First-principles data

BaAcAlS4 (space group P2_1/m); r2SCAN+rVV10 shifted to the HSE06 gap; refractive index at long wavelengths: 2.23; electronic permittivity: 4.95; refractive index at 589 nm: 2.31; birefringence at long wavelengths: 0.052; birefringence at 589 nm: 0.053; Abbe number: 20
Fr2AmBr4 (space group I4/mmm); r2SCAN+rVV10 shifted to the HSE06 gap; refractive index at long wavelengths: 1.78; electronic permittivity: 3.18; refractive index at 589 nm: 1.95; birefringence at long wavelengths: 0.046; birefringence at 589 nm: 0.209; onset of direct absorption at 1 per μm: 2.05 eV